Calculated properties

Cu2 F11 Sr1 (I4/mcm, no. 140) by r2SCAN → minimum copper–fluorine bond distance d_min 1.75 Å, shortest F–F bond length 1.80 Å, minimum strontium–fluorine bond distance d_min 2.47 Å
a-B0.51Si0.49O1.23N0.35 by r2SCAN+rVV10 (remark: a learned potential made the glass) → mass density 2.178 g/cc, elastic modulus 63.455 GPa, average coordination number of the cations 3.457, mean bond distance 1.541 Å, formation energy per atom -2.297 eV/atom
P4 Ru1 Si4 (P1, no. 1), mobile holes (h⁺) by r2SCAN + SOC → Seebeck coefficient α for a doping density of 1e+18/cm³ at 300 K 546 μV K⁻¹, Seebeck coefficient α for a doping density of 1e+19/cm³ at 300 K 350 μV K⁻¹, Seebeck coefficient α for a doping density of 1e+20/cm³ at 300 K 179 μV K⁻¹, Seebeck coefficient α for a doping density of 1e+21/cm³ at 300 K 82 μV K⁻¹
Si1 Ta1 Ti1 (I4/mmm, no. 139), keeping the ZrTiSi lattice by r2SCAN → ab-plane electron-phonon resistivity at 300 K 31.15 uOhm cm, c-axis resistivity due to electron-phonon scattering at 300 K 79.43 uOhm cm, total EPC strength λ 0.538, electronic mean free path at T = 300 K 4.127 nm
Ca1 N2 Si1 (Pbca, no. 61) by r2SCAN → Froehlich coupling parameter of the electron polaron 3.91, electron polaron binding energy E_p 274 meV, Fröhlich coupling constant α for holes 3.84, E_b (hole polaron) 270 meV
LiUO2(AsO4)·4H2O (P4/n, no. 85) by r2SCAN+rVV10 → minimum hydrogen–oxygen bond distance d_min 0.98 Å, minimum arsenic–oxygen bond distance d_min 1.68 Å, minimum uranium–oxygen bond distance d_min 1.79 Å, minimum lithium–oxygen bond distance d_min 1.95 Å
La2Ir4ZnSn3 (P-4m2) by r2SCAN → ω_p 3.43 eV, square root of the mean-square Fermi velocity 3.84 ×10⁵ m/s, interconnect figure of merit ρλ 17.7 ×10⁻¹⁶ Ω m², lowest plasma frequency ω_p 2.78 eV, maximum plasma energy ħω_p 3.70 eV, electrical resistivity times electron mean free path (ρ·λ) for transport along the best axis 15.9 ×10⁻¹⁶ Ω m²
Cs3PoF8 (I-42m) by r2SCAN → minimum polonium–fluorine bond distance d_min 2.15 Å, minimum cesium–fluorine bond distance d_min 2.94 Å
As1 Cu3 Se2 Te2 (C2, no. 5), +3% [001] uniaxial strain, lateral dimensions fixed by r2SCAN → frequency of the lowest Γ-point optical mode (negative values denote imaginary frequencies) 60.06 1/cm
Ni0.75Mg1.25GeO4 (Fd-3m), random alloy by r2SCAN+U → mean absolute spin magnetic moment within Ni atomic spheres 1.70 μB
Nb2 Si1 (I4/mcm, no. 140) by r2SCAN (remark: without LO-TO splitting) → ω_max(Γ) 420 1/cm
2H-MoS2, absolute temperature 600 K by r2SCAN+rVV10 → κ_ph 34 W/m-K, lattice contribution to thermal conductivity in the isotopically pure limit 37 W/m-K, lattice thermal conductivity at a grain size of 100 nm 19 W/m-K, lattice contribution to the thermal diffusivity 15 mm²/s, isochoric volumetric heat capacity 2.19 MJ/(m³ K), anharmonic phonon line width in % of frequency (heat-capacity-weighted average) 0.44
Mo2S3Te (C2/m), sheet, 2 layers by r2SCAN+D3(BJ)-ATM → energy of cleavage 0.32 J m-2
TaRhGe (F-43m) by r2SCAN → specific isochoric heat capacity c_v at T = 298 K 0.196 kJ/(kg K)
Ta8Nb3W2 (P-1) by r2SCAN → total DOS at the Fermi energy calculated with SOC 1.05 per eV per atom, cohesive energy with SOC 7.30 eV/atom
Au1 Ba1 Sr1 Zn1 (Amm2, no. 38) by r2SCAN → principal component of the electric field gradient at the barium site 3.79 ×10²¹ V/m², (V_xx − V_yy)/V_zz at the Ba site 0.53, magnitude of C_Q(Ba) 21.6 MHz, max. NQR freq. (Ba) 11.3 MHz, principal component of the electric field gradient at the strontium site 3.40 ×10²¹ V/m², (V_xx − V_yy)/V_zz at the Sr site 0.78